Calculations on ZnSnO2 (space group P4mm) with r2SCAN+D3(BJ) yield an electron effective mass of 0.53 m0.

With PBE, we obtain for TiNb3H8 (space group Pm-3m) (remark: doubtful: it includes the strain energy of another functional's geometry) a formation energy referenced to the Fm-3m phases of TiH2 and NbH2 of -1.516 meV/atom.

With PBE, we obtain for Zn4SSe2Te (space group Pm) an electron effective mass of 0.11 m0.

With r2SCAN, we obtain for KBO2 (space group R-3c) a mass density of 2.40 g cm⁻³, a formation energy with respect to competing phases of -49 meV/atom and an E_coh per atom of 5.65 eV atom⁻¹. Measurements on it find a density of 2.3 g/cm³ (298 K).

With LAK, we obtain for MgO an electron effective mass of 0.37 m0.

Calculations on NbC (space group P63/mmc) (on the lattice of NbN) with PBEsol (remark: doubtful) yield an avg. Fermi velocity vF of 4.437 10⁵ m/s.

With r2SCAN, we obtain for CaO a mass density of 3.38 g cm⁻³, a formation energy with respect to competing phases of -965 meV/atom and an E_coh per atom of 5.68 eV atom⁻¹. Experiment gives it a density of 3.32 g/cm³ (lime, cubic) and a cohesive energy of 1062.5 kJ/mol (298.15 K, enthalpy of atomisation at 298 K).

Calculations on Ce2ZrO6 (space group P-3m1) with r2SCAN yield a mass density of 6.85 g cm⁻³, a formation energy with respect to competing phases of 46 meV/atom and an E_coh per atom of 7.09 eV atom⁻¹.

With PBEsol with the coupling to phonons, we obtain for Ti3Se4S2 (space group P-3m1) a Sommerfeld constant γ of 8.78 mJ/(mol K²).

Calculations on orthorhombic KH2PO4 with a switching path (energies and Berry phases in r2SCAN+rVV10) yield an ideal switching field of 27.5 MV/cm.

Calculations on cubic CaF2 (under 16 GPa pressure) with PBE yield a bulk modulus K of 145 GPa. Experimentally, CaF2 (fluorite, Fm-3m) at ambient pressure has a bulk modulus of 81 GPa.

Calculations on LuScS3 (space group Imm2) with r2SCAN+rVV10 yield a volume per atom of 23 Å³/atom.